[r2SCAN] Sr₂Ir₃Ge₅ (strontium iridium germanide) (space group Ibam): EFG tensor eigenvalue V_zz for Sr = 1.28 ×10²¹ V/m², (V_xx − V_yy)/V_zz at the Sr site = 0.40, Sr quadrupolar coupling constant C_Q (absolute value) = 9.44 MHz, max. NQR freq. (Sr) = 1.55 MHz
[LDA] WSi (tungsten silicide) (space group P4/nmm), uniaxially strained by +2% along [100], zero transverse strain (remark: without LO-TO splitting): highest Γ-point phonon frequency = 377 cm-1
[r2SCAN] NiIr2 (space group Immm), (001) surface, ending in Ni over Ir and, on the other side, ending in Ir over Ir: mean surface energy γ = 2.74 J m⁻², azimuthally averaged mean surface stress (tensile > 0) = 1.9 N/m
[r²SCAN+rVV10] Fddd TiSi2(010) on Pnnm In4Se3(010): shortest interatomic distance across the interface = 2.60 Å, interface dipole = 0.19 eV
[r²SCAN with HSE06 band edges] wurtzite GaN (space group P6₃mc), Mg substitutional on Ga, at the defect's most favorable μ limit: formation energy at the VBM for charge state 0 = 2.28 eV, formation energy at the VBM for charge state -1 = 2.42 eV
[r2SCAN] intermetallic Zr₂Ir (space group Pnma): L* value = 75, CIELAB a* = 1, colour coordinate b* = 4, C* value in CIELAB color space = 4
[r2SCAN] intermetallic Ti₃Ir₂Zn₃ (space group P6̄2m): ε″ (interband, 3 eV) = 16, ε″ (interband, 5 eV) = 13
[r²SCAN+U shifted to the HSE06 gap] MgV₂O₄ (magnesium vanadium oxide) (space group Cm): E_onset (direct absorption, α = 1/μm) = 2.97 eV, calculated E_onset − E_g = 0.25 eV, E_onset (direct absorption, α = 10/μm) = 3.14 eV, direct-transition absorption coefficient α(589 nm) = 0.00 per μm, ideal solar cell efficiency η (thickness L = 0.5 μm, direct absorption) = 4.7 %
[r2SCAN] Mg₂Co₃Si (magnesium cobalt silicide) (space group P6₃/mmc): electronic density of states at the Fermi level N(E_F) = 0.62 per eV per atom
[HSE06] BaMgO₂ (barium magnesium oxide) (space group P4/nmm), Cl substitutional on O, multiplicity 2, Wyckoff letter c, fractional position 0.25, 0.25, 0.66: ε(0/+1) − E_v = 4.17 eV, E_c − ε(0/+1) = 0.02 eV
[HSE06] CsK₂CeF₆ (cesium potassium cerium fluoride) (space group R3): maximum magnitude of the atomic-sphere moment μ(Ce) = 0.93 μ_B
[PET-OMat-S (machine-learned potential)] Ca₂Cu₄GaSi₃ (calcium copper gallium silicide) (space group P4̄m2), neutral vacancy on the Ca sublattice, pure-element reservoirs, 30-atom supercell: E_form = 3.28 eV
[r²SCAN+rVV10 and r²SCAN] Sr2ZnP2 (space group Cmc21): position of the strongest infrared absorption band = 236 cm-1, integrated molar absorption coefficient of the strongest IR band = 536 km/mol, infrared intensity sum = 2346 km/mol, highest polar LO phonon frequency = 316 cm-1
[r2SCAN] intermetallic Y₂CuAu₃ (space group P4mm): ε″ (interband, 0.5 eV) = 11, ε″ (interband, 0.75 eV) = 9.5, ε″ (interband, 1 eV) = 12, ε″ (interband, 1.25 eV) = 14, ε″ (interband, 1.5 eV) = 19, ε″ (interband, 2 eV) = 20
[HSE06] Co2(PO4)Cl (space group C2/c): calculated E_gap = 4.50 eV
[r²SCAN with HSE06 band edges] B-Ta₂O₅, Sb substitutional on Ta, at the defect's most favorable μ limit: formation energy at the VBM for charge state -1 = 3.99 eV, formation energy at the VBM for charge state -2 = 7.41 eV
[HSE06] intermetallic Ba₆Pd₂Zn, (112̄0) thin film, film thickness ~8 Å, plane indexed on the ordered lattice, La replacing the outermost Ba atoms: E_vac − E_F = 2.35 eV
[r2SCAN] Ta₄N₅ (tantalum nitride) (space group I4/m): elongation at peak tensile stress = 12 %, σ_ideal (tension ∥ c) = 41.7 GPa
[OFR2] intermetallic Ca₂Mg₆Y (space group P6/mmm), neutral vacancy on the Mg sublattice, pure-element reservoirs, 27-atom supercell (remark: doubtful: it includes the strain energy of another functional's geometry): E_form = 1.14 eV
[r²SCAN+rVV10] Fr₂NaGaCl₆ (francium sodium gallium chloride) (space group Fm3̄m): E_hull = 10 meV per atom, ρ_calc = 4.52 g/cm³, formation energy E_f calculated with spin–orbit coupling (SOC) = -1.967 eV atom⁻¹
[HSE06] C20H26Cl4F2N8P4 (space group P-1): calculated minimum direct band gap = 4.84 eV, calculated E_gap with SO coupling = 4.80 eV
[r2SCAN] intermetallic Sc₂Rh (space group I4/mmm): total magnetic moment per atom = 0.37 Bohr magnetons per atom
[r2SCAN] NaSr₃OsO₆ (sodium strontium osmium oxide) (space group R3̄c): Néel temperature = 75 K, mean-field critical temperature = 101 K, Weiss temperature θ_W = -116 K, bandwidth of the spin-wave dispersion = 19 meV, largest spin-wave velocity = 11 km/s, magnon velocity (minimum) = 8.5 km/s
[r2SCAN] intermetallic ThMnCo₄ (space group F4̄3m): average volume per atom = 14.5 A^3/atom